r2SCAN gives Cu4NbMg [No. 216] a unit cell volume of 327.8 Å³, a number of atoms in the cell of 24 and a volume per atom of 13.66 Å³.
r²SCANh predicts that ilmenite NaBiO3 [R-3] has a unit cell volume (hexagonal axes, 30 atoms) of 424.8 Å³.
HSE06 predicts that PbNi3 [No. 221] has a unit cell volume (Z = 1) of 53.04 Å³.
r2SCAN predicts that rock-salt TiN [Fm-3m] has a unit cell volume of 75.83 Å³ and a number of formula units Z of 4.
PBEsol gives Na3Ag2H5 [No. 12] (remark: doubtful: two programs disagree under PBEsol) a unit cell volume of 333.7 Å³ and a number of atoms in the cell of 20.
PBEsol gives Ir4FeLa2Ge3 [No. 115] (remark: not the ground state) a unit cell volume (10 atoms) of 180.3 Å³.
vdW-DF3-opt2 predicts that In2AlNAs2 [Cm] has a unit cell volume (12 atoms) of 261.2 Å³.
HSE06+D3 gives BClBrI [No. 11] a unit cell volume of 293.0 Å³ and a number of formula units Z of 2.